First-principles data

Crystal	Symmetry	Case	Theory	Remark	Result
a-Si15Sb13Te28.8Se43.2	-	-	r2SCAN+D3	a learned potential made the glass	energy of formation -0.175 eV per atom
KBi	P2_1/c, monoclinic	-	r2SCAN+rVV10	-	effective hole mass parallel to b 1.1 mₑ; m*_h,∥c 2.8 mₑ; effective mass of holes normal to the (100) plane 24 mₑ
MgHg2CdS4	I-42m, tetragonal	-	r2SCAN meta-GGA	-	Kurtz–Perry effective second-harmonic generation coefficient d_KP 22.9 pm/V; maximum second-order NLO coefficient d for co-polarized fundamental and SH waves 31.3 pm/V; Miller's rule coefficient Δ 0.160 pm/V
beta-trilithium tantalate	C2/c, monoclinic	Ti at the Ta position, in the growth that favours it most	r2SCAN with HSE06 band edges	further charges may be stable	formation energy (E_F = E_g/2) -0.41 eV
NiRhIrPt	P4mm, tetragonal	-	r2SCAN meta-GGA	-	DOS at E_F with SOC 0.98 per eV per atom; cohesive energy including spin-orbit coupling 5.39 eV per atom
TiCo7	Fm-3m, cubic	-	DFT (PBEsol)	-	unit-cell edge length a 7.000 angstrom; calculated density 8.915 g/cc; average nearest-neighbor distance ⟨d_NN⟩ 2.475 angstrom; shortest bond length from Ti to its first coordination sphere 2.475 angstrom; longest Ti bond length in the first coordination shell 2.475 angstrom
KCaSbI6	P312, trigonal	-	EV93	doubtful	directionally averaged hole effective mass (harmonic mean) 6.285 mₑ
WO(PO4)	P212121	-	r2SCAN+U	-	main component V_zz of the EFG tensor at W -5.44 ×10²¹ V/m²; W quadrupolar asymmetry parameter η_Q 0.59; main component V_zz of the EFG tensor at P 1.10 ×10²¹ V/m²; P quadrupolar asymmetry parameter η_Q 0.51
Pu2O5	C2/c, monoclinic	-	r2SCAN meta-GGA	-	m*_h,∥c 1.2 mₑ; effective hole mass parallel to b 1.2 mₑ; effective mass of holes normal to the (100) plane 4.6 mₑ
Ba7Ru4O15Cl2	R-3m, rhombohedral	-	r2SCAN meta-GGA	-	bulk modulus 69 GPa
SnGe	Cm, monoclinic	-	optB88-vdW	-	density of states within about 0.2 eV of the Fermi energy 0.413 states/eV per atom; average band velocity magnitude at E_F 6.049 10⁵ m/s
CuZr5Te4	P-6m2, hexagonal	partner: MgO(001), face: (0 0 1)	r2SCAN+rVV10	-	work of adhesion to the MgO(001) surface from r2SCAN with the rVV10 van der Waals correction 1.34 J/m²